thallium barium bismuth oxide TlBa$_{2}$BiO$_{6}$ [C2/m]; r²SCAN; Tl 6s electron count per atom (filled states): 0.8; occupied Tl 6s band center relative to the valence band maximum: -5.45 eV; Tl 6p electron count per atom (filled states): 0.7; occupied Tl 6p band center relative to the valence band maximum: -2.97 eV; Ba 5p electron count per atom (filled states): 5.9; occupied Ba 5p band center relative to the valence band maximum: -10.46 eV
cubic aluminum phosphide (110) on a tetragonal copper indium sulfide (110) substrate; r²SCAN+rVV10 with HSE06 band edges (remark: this method missed its lab check); barrier height for electrons going from CuInS$_{2}$ to AlP: 0.65 eV
tetragonal Zr$_{2}$Cu; r²SCAN; temperature derivative of thermal pressure in the a direction at 300 K: 3.1 MPa/K; temperature derivative of thermal pressure in the b direction at 300 K: 3.1 MPa/K; thermal pressure coefficient along the c axis at 300 K: 2.7 MPa/K
Ba2AgSb3 [Fmmm]; r²SCAN+rVV10; bare conduction-electron plasma energy E$_{p}$: 2.44 eV; smallest eigenvalue of the unscreened plasma frequency tensor: 1.23 eV; lowest-energy plasmon: 10.51 eV; solar absorptance α$_{s}$ (opaque): 58 %; visible light transmittance of a 10 nm film: 32 %; width of the hyperbolic region: 0.00 eV
CuGa3As2Te2 [P-4m2]; r²SCAN+rVV10; mean Bader effective charge Q$_{B}$ of Cu: 0.19 e; mean Bader effective charge Q$_{B}$ of Ga: 0.73 e; mean Bader effective charge Q$_{B}$ of As: -0.74 e; mean Bader effective charge Q$_{B}$ of Te: -0.45 e
FePt$_{5}$Bi intermetallic [P4/mmm]; r²SCAN; size of the spin moment per iron atom with spin-orbit interaction included: 3.58 μB; size of the spin moment per platinum atom with spin-orbit interaction included: 0.20 μB
La$_{2}$CuAu intermetallic [Amm2]; r²SCAN; L* (CIELAB colour): 81; redness (a*): 1; yellowness (b*): 18; C* value in CIELAB color space: 18
CuPt3O6 [Cmmm]; r²SCAN+U; formation energy from the elements: -0.7 eV/atom